DFT results

Compound  Space group  Functional  Result
La3Rh2PtSn3  P-62m  DFT-r2SCAN  total DOS at the Fermi energy calculated with SOC 0.52 per eV per atom
FeLa2SnY  P4/mmm  DFT-r2SCAN  total DOS at the Fermi energy calculated with SOC 0.57 per eV per atom
YFePt6  P4/mmm  DFT-r2SCAN  total DOS at the Fermi energy calculated with SOC 0.64 per eV per atom; cohesive energy with SOC 5.57 eV/atom
HfPd4Pt4  I4/mmm  DFT-r2SCAN  total DOS at the Fermi energy calculated with SOC 1.13 per eV per atom
Hf3Nb3Al2  Pmmm  DFT-r2SCAN  total DOS at the Fermi energy calculated with SOC 0.96 per eV per atom; cohesive energy with SOC 5.76 eV/atom
PtSnTe4  P2/m  r2SCAN+rVV10  total DOS at the Fermi energy calculated with SOC 0.25 per eV per atom
CrPt2Zn  I4/mmm  DFT-r2SCAN  total DOS at the Fermi energy calculated with SOC 0.53 per eV per atom; cohesive energy with SOC 4.31 eV/atom
Ga5HfPt  P4/mmm  DFT-r2SCAN  total DOS at the Fermi energy calculated with SOC 0.36 per eV per atom
PtRhSn2Zn3  P6_3/mmc  DFT-r2SCAN  total DOS at the Fermi energy calculated with SOC 0.33 per eV per atom
Cu3Ni2Pt2  C2/m  DFT-r2SCAN  total DOS at the Fermi energy calculated with SOC 0.71 per eV per atom; cohesive energy with SOC 4.53 eV/atom
La4PPdTe2  P2/m  r2SCAN+rVV10  total DOS at the Fermi energy calculated with SOC 0.69 per eV per atom
MoNb14Sn  P4/mmm  DFT-r2SCAN  total DOS at the Fermi energy calculated with SOC 1.12 per eV per atom
As3AuHfLa  P2_1/m  DFT-r2SCAN  total DOS at the Fermi energy calculated with SOC 0.33 per eV per atom
NiPt3Sc2Si4  P-4m2  DFT-r2SCAN  total DOS at the Fermi energy calculated with SOC 0.45 per eV per atom; cohesive energy with SOC 5.64 eV/atom
Ca2Ga4Pt3Sn  P-4m2  DFT-r2SCAN  total DOS at the Fermi energy calculated with SOC 0.41 per eV per atom
BaPt9Y2  R-3m  DFT-r2SCAN  total DOS at the Fermi energy calculated with SOC 0.68 per eV per atom
SSn3Te2  C2/c  r2SCAN+rVV10  total DOS at the Fermi energy calculated with SOC 0.003 per eV per atom
Hf3NbO  Pm-3m  DFT-r2SCAN  total DOS at the Fermi energy calculated with SOC 0.48 per eV per atom; cohesive energy with SOC 6.54 eV/atom
Ta4TiW3  Pmmm  DFT-r2SCAN  total DOS at the Fermi energy calculated with SOC 0.84 per eV per atom; cohesive energy with SOC 7.25 eV/atom
MnPtSi  Pnma  DFT-r2SCAN  total DOS at the Fermi energy calculated with SOC 0.41 per eV per atom; cohesive energy with SOC 5.00 eV/atom
Ba2PdPt4Sb3  P-4m2  DFT-r2SCAN  total DOS at the Fermi energy calculated with SOC 0.54 per eV per atom
Ge4InPtY4  C2/m  DFT-r2SCAN  total DOS at the Fermi energy calculated with SOC 0.40 per eV per atom
BBaGa2Ir2  P4/mmm  DFT-r2SCAN  total DOS at the Fermi energy calculated with SOC 0.49 per eV per atom
Cu3IrMg2  R-3m  DFT-r2SCAN  total DOS at the Fermi energy calculated with SOC 0.43 per eV per atom; cohesive energy with SOC 3.79 eV/atom